DFT results

1. TaNbAs4 (space group Cm), -3% uniaxial strain along [001]: r2SCAN meta-GGA longest Ta–neighbour distance in the first coordination sphere 3.442 Å, mean strain normal to the load axis 0.682 %